DFT results

crystal & space group & case & functional & remark & result \\
\hline
MoPd$_{4}$Pt$_{4}$ & No. 139 & - & DFT (r2SCAN) & - & field gradient Vzz (Mo) -3.84 ×10²¹ V/m²; field gradient's asymmetry (Mo) 0.00; quadrupole coupling size (Mo) 2.04 MHz; highest NQR line (Mo) 0.613 MHz; field gradient Vzz (Pd) 4.77 ×10²¹ V/m²; field gradient's asymmetry (Pd) 0.35 \\
hexagonal InN & - & tin substitutional on indium (Sn$_{In}$), host decomposition products as atomic reservoirs & r2SCAN with HSE06 band edges & further charges may be stable; Its formation energy is below zero at every Fermi level, so either the crystal takes up this defect in bulk, or a competing phase that would limit it isn't listed & formation energy with Fermi level in mid gap -1.07 eV \\